Calculated properties

| Formula | Space group | Method | Remark | Result |
|---|---|---|---|---|
| Zr2Rh3Pd3 | Pmmm | r2SCAN | - | magnetic moment 1.0 μB per formula unit |
| CdAl2Te4 | Pmm2 | r²SCAN+rVV10 | - | net moment per formula unit 0.00 μB |
| PaHoO4 | I4_1/amd | HSE06 | 4f moments left out | net magnetic moment 0.00 μB per formula unit |
| NiCo | R-3m | HSE06 | - | magnetic moment 3.0 μB per formula unit |